Simulation summary

ZrRhGe [Pnma] by r2SCAN+rVV10 → bulk modulus B 183 GPa
Y4Al4O11 [Pm], mobile holes (h⁺) by HSE06 + SOC → maximum PF/τ at 300 K 5.0 ×10¹⁰ W/(m K² s), maximum PF/τ at 600 K 11 ×10¹⁰ W/(m K² s), maximum PF/τ at 900 K 16 ×10¹⁰ W/(m K² s)
Mn2Ge [P63/mmc], (10-10) surface, ending in half a plane of MnGe over 2 Mn by DFT (r2SCAN) → vacuum work function 4.38 eV
Pd5Sn [Cmmm] by DFT (LDA) (remark: doubtful: it includes the strain energy of another functional's geometry) → enthalpy of formation -0.35 eV per atom
BaAg3Ga [Imma] by DFT (r2SCAN) → average volume per atom 25.0 A^3/atom
I4/mmm Ca4Bi2O(001) on I41/amd Mg2NF(001) by r2SCAN+rVV10 with HSE06 band edges → hole barrier from Ca4Bi2O into Mg2NF 2.56 eV, electron barrier from Mg2NF into Ca4Bi2O -0.19 eV
thortveitite-type Mn2V2O7 (111), terminated by O over O, from the bulk band edges by hybrid DFT (HSE06) → VBM depth below vacuum 7.24 eV; vs experimental value: Mn2V2O7 (phase not stated): surface ionisation energy 5.5 eV (film, UPS)
YAG (Y3Al5O12) [Ia-3d], Ru on Y's site by hybrid DFT (HSE06) → PL FWHM (300 K, hole capture, initial charge -1) 0.72 eV
Cu2Ru3O8 [C2/m] by PBEsol+U → static relative permittivity 16.1
GaAl4Sb5 [I-4] by DFT (r2SCAN) → density 4.45 g/cm^3, E_hull (compound itself excluded from the hull) 2 meV/atom, E_coh per atom 3.25 eV per atom
La4YSc3Se8 [R-3m] by DFT (r2SCAN) → ε″ (interband, 3 eV) 1.6, ε″ (interband, 5 eV) 7.6
Bi4Te5S [Cm] by r2SCAN+rVV10 (remark: without LO-TO splitting) → highest phonon wavenumber at q = 0 (without LO–TO splitting) 208 1/cm
Ag2HgGeSeS3 [Cm] by DFT (r2SCAN) → Pugh ratio (K/G) 3.43, longitudinal elastic wave velocity (vl) 3.56 km/s, transverse acoustic velocity 1.63 km/s, mean sound speed 1.84 km/s, θ_Debye 190 K, minimum lattice thermal conductivity κ_min 0.46 W/m·K
YSbI6 [C2] by r2SCAN+rVV10 shifted to the HSE06 gap → refractive index at 589 nm normal to the ab plane 2.57, b-axis refractive index at 589 nm 2.67, n (E ∥ a, λ = 589 nm) 2.67
KPbTaSe4 [P21/m] by r2SCAN+rVV10 → convex hull distance ΔE_hull 25 meV/atom, E_coh per atom 4.26 eV per atom, density 5.72 g/cm^3, formation enthalpy with spin-orbit coupling -0.916 eV per atom
CaNi4Sb12 [Im-3] by DFT (r2SCAN) → volume-normalised absorption cross-section of a small spherical particle in water over 400–700 nm 12 μm²/μm³, volume-normalised absorption cross-section of a small spherical particle in water over 700–1350 nm 4.5 μm²/μm³